DFT results

AgNiAlF6 (space group P-31c)
functional: r2SCAN+U
magnetization M: 0.22 μB per atom

LiSn(CO3)(PO4) (space group P21/m)
functional: DFT-r2SCAN
NN C–O separation: 1.23 Å
NN P–O separation: 1.51 Å
NN Li–O separation: 1.92 Å
NN Sn–O separation: 1.99 Å

CaNpO4 (space group C2/m)
functional: r2SCAN+U
net magnetization: 0.15 T

KNi2(SeO4)2(OH)·H2O (space group Cm)
functional: DFT-HSE06
computed Eg^dir: 4.69 eV

rocksalt HfC
functional: DFT-HSE06
volume per atom: 12.4 A^3/atom

AuCuInGaTe3Se (space group P1)
functional: DFT-PBEsol
computed bandgap: 0.00 eV

In0.625Ga0.375P0.75Sb0.25/In0.5Al0.5P0.5Sb0.5 on InAs0.1875P0.8125(001)
functional: HSE06+SOC
conduction band step from In0.625Ga0.375P0.75Sb0.25 to In0.5Al0.5P0.5Sb0.5: 0.570 eV
valence band step from In0.5Al0.5P0.5Sb0.5 to In0.625Ga0.375P0.75Sb0.25: 0.014 eV
computed bandgap of In0.625Ga0.375P0.75Sb0.25: 0.848 eV
computed bandgap of In0.5Al0.5P0.5Sb0.5: 1.432 eV

YbI2 (space group P-3m1), p-type transport
functional: HSE06+SOC
remark: The holes are so heavy that they may hop rather than move in bands, which the calculation assumes
Seebeck coefficient S at T = 600 K and doping concentration 1e+18 cm⁻³: 919 μV/K
Seebeck coefficient S at T = 600 K and doping concentration 1e+19 cm⁻³: 721 μV/K
Seebeck coefficient S at T = 600 K and doping concentration 1e+20 cm⁻³: 522 μV/K
Seebeck coefficient S at T = 600 K and doping concentration 1e+21 cm⁻³: 323 μV/K

Cs3KAu2O (space group Immm)
functional: DFT-r2SCAN
energy separation between the two highest valence bands: 0.40 eV

Hg7O3Cl2 (space group Pbcm)
functional: DFT-r2SCAN
electron DOS effective mass: 0.52 m_e
effective density of states at the conduction band edge at 300 K: 9.3e+18 cm^-3
energy offset of the second conduction band from the first: 0.29 eV
hole effective mass: 1.3 m_e
hole DOS effective mass: 1.8 m_e
effective density of states in the valence band at 300 K: 6e+19 cm^-3

PdPt8Al2 (space group C2/m)
functional: DFT-r2SCAN
magnitude of the Al quadrupole coupling constant: 4.67 MHz
position of the highest-frequency peak in the aluminum NQR spectrum: 1.33 MHz

Sr6SbSe4 (space group Cmcm)
functional: r2SCAN+rVV10
per-atom electron population of the occupied Sb(5s) states: 1.8
occupied Sb 5s band center relative to the Fermi level: -9.11 eV
per-atom electron population of the occupied Sb(5p) states: 5.0
occupied Sb 5p band center relative to the Fermi level: -2.23 eV
per-atom electron population of the occupied Se(4p) states: 5.4
occupied Se 4p band center relative to the Fermi level: -3.96 eV

beta-Mg2Si, -1% biaxial strain in the (111) plane
functional: SevenNet-0+D3(BJ) (machine-learned potential)
lowest ω_opt(Γ) (< 0 if imaginary): 225.2 cm⁻¹

LaNiIrSnP (space group P4/nmm)
functional: DFT-r2SCAN
CIELAB lightness L*: 73
CIELAB a*: 3
color parameter b*: -3
colour coordinate C* (CIELAB): 4

Ni3In2Sn (space group P6/mmm)
functional: PBEsol+SOC
unscreened plasma frequency: 4.9 eV
r.m.s. band velocity at the Fermi level: 0.47 ×10⁶ m/s
total density of states at EF (spin up + spin down): 0.68 per eV per atom
electron-phonon interaction constant λel-ph: 0.20
transport electron-phonon coupling constant: 0.21
energy below which phonons contribute 50% of the transport coupling constant λtr: 17 meV

Bi3ScS6 (space group R-3), Mn on Sc's site
functional: r2SCAN, against HSE06's band edges
defect donor level below the conduction band edge: 1.36 eV
acceptor CTL w.r.t. VBM: 1.20 eV
ionization energy of the deepest defect level, measured from the nearer band edge: 1.20 eV

Ti2Si2O7 (space group C2/m)
functional: r2SCAN+U
volumetric mass density: 3.60 g cm⁻³

VAg (space group P4/nmm)
functional: DFT (LDA)
remark: doubtful
⟨vF⟩: 3.484 10⁵ m/s

Fr2AsOF5 (space group I4mm), at 6 GPa
functional: DFT-r2SCAN
volume per atom: 18.0 A^3/atom

DyCu2In (space group Fm-3m), compare: mixture
functional: LDA against the same mixture
LDA energy relative to the mixture of competing phases: 26 meV per atom

BaAlB4O8(OH)·H2O (space group C2/c)
functional: DFT-r2SCAN
conduction-band effective mass along b: 0.55 m_e
effective mass of electrons at an angle of 3° to the normal of the ab plane: 0.57 m_e
effective electron mass at 3° to the a direction: 0.65 m_e

Sc2MnFeAu8 (space group I4/mmm)
functional: PET-OMat-S (machine-learned potential)
lowest ω_opt(Γ) (< 0 if imaginary): 40.43 cm⁻¹

NiAuZn3 (space group P21/m)
functional: DFT-r2SCAN
interband ε2 at 3 eV: 15
interband ε2 at 5 eV: 5.9

LiCu3MnSe4 (space group P-43m)
functional: DFT-r2SCAN
electric field gradient Vzz at Li: 0.00 ×10²¹ V/m²
electric field gradient Vzz at Cu: -2.12 ×10²¹ V/m²
copper electric field gradient (EFG) asymmetry parameter: 0.00
magnitude of the Cu quadrupole coupling constant: 11.3 MHz
position of the highest-frequency peak in the copper NQR spectrum: 5.63 MHz
electric field gradient Vzz at Mn: 0.00 ×10²¹ V/m²

WC (10-10) on a Bi (01-12) substrate
functional: r2SCAN+rVV10
ideal work of separation (W_sep): 1.60 J/m2
shortest interfacial contact distance: 2.29 Å
contact potential difference: 1.28 eV

BaCa2RhO5 (space group Immm)
functional: r2SCAN shifted to the HSE06 gap
direct-transition absorption onset at α = 10 × 10⁴ cm⁻¹: 1.72 eV
maximum theoretical PV efficiency for a 0.5-micrometer-thick absorber (direct absorption only): 27.7 %

β-Na2CuP2O7, at 300 K
functional: DFT-r2SCAN
cubic anharmonic force as a percentage of the harmonic force at classical thermal displacements: 14
100 × τ_4ph⁻¹/τ_total⁻¹ for heat-carrying modes: 24
tunnelling contribution as a percentage of thermal conductivity: 25

Ho3CuSiS7 (space group P63)
functional: DFT-r2SCAN
electron effective mass m*: 0.81 m_e

Zr2MoRh (space group P4/mmm)
functional: SCAN
formation energy: -0.53 eV atom⁻¹

Li2AgPO4 (space group I-42m)
functional: r2SCAN+SOC
valence-band spin splitting Δv: 54 meV
energy separation of the spin-split conduction bands: 0.00 meV

Pb4S3O5 (space group P1)
functional: DFT-r2SCAN
DOS within ~0.4 eV of EF: 0.330 states/eV per atom

ordered Mg0.4Zn0.2Cd0.4S0.4Te0.6 (space group Cm)
functional: DFT-r2SCAN
relative permittivity εr (electronic contribution, averaged over directions): 5.902
long-wavelength index of refraction (isotropic average): 2.429